Calculated properties

* GaCoFeTi(1 1 0) slab (F-43m, No. 216), 6.1 Å thick film: PBEsol+DMFT electronic specific-heat coefficient γ 21.332 mJ/(mol K²)
* TaK2Te3O12 (R-3m, No. 166): r2SCAN meta-GGA distance to the convex hull 26 meV atom⁻¹, cohesive energy 4.48 eV per atom, DOS(E_F) 0.15 per eV per atom, band-structure Sommerfeld coefficient γ_band 6.3 mJ/(mol K²), mass density 5.07 g/cm³, ΔE_f with SOC -1.655 eV per atom
* CuBaP (P63/mmc, No. 194): r2SCAN meta-GGA distance to the convex hull 0.0 meV atom⁻¹, cohesive energy 3.99 eV per atom, DOS(E_F) 0.11 per eV per atom, band-structure Sommerfeld coefficient γ_band 0.75 mJ/(mol K²), mass density 5.50 g/cm³
* Sn3InSr3 (C2/m, No. 12): r2SCAN meta-GGA distance to the convex hull 30 meV atom⁻¹, cohesive energy 3.20 eV per atom, DOS(E_F) 0.29 per eV per atom, band-structure Sommerfeld coefficient γ_band 4.69 mJ/(mol K²), mass density 5.27 g/cm³, ΔE_f with SOC -0.698 eV per atom
* AlPdIrZr (F-43m, No. 216): r2SCAN meta-GGA distance to the convex hull 63 meV atom⁻¹, cohesive energy 6.03 eV per atom, DOS(E_F) 0.50 per eV per atom, band-structure Sommerfeld coefficient γ_band 4.72 mJ/(mol K²), mass density 10.69 g/cm³, ΔE_f with SOC -0.895 eV per atom
* Ga4CoSc5 (P4/mmm, No. 123): r2SCAN meta-GGA distance to the convex hull 26 meV atom⁻¹, cohesive energy 4.22 eV per atom, DOS(E_F) 0.38 per eV per atom, band-structure Sommerfeld coefficient γ_band 9.0 mJ/(mol K²), mass density 5.17 g/cm³
* NiBa2Ge (R3m, No. 160), keeping the Ba2PdGe lattice: PBEsol+DMFT electronic specific-heat coefficient γ 6.316 mJ/(mol K²)
* Sn3AlCa4 (I4/mcm, No. 140): r2SCAN meta-GGA distance to the convex hull 26 meV atom⁻¹, cohesive energy 3.37 eV per atom, DOS(E_F) 0.12 per eV per atom, band-structure Sommerfeld coefficient γ_band 2.24 mJ/(mol K²), mass density 4.07 g/cm³, ΔE_f with SOC -0.655 eV per atom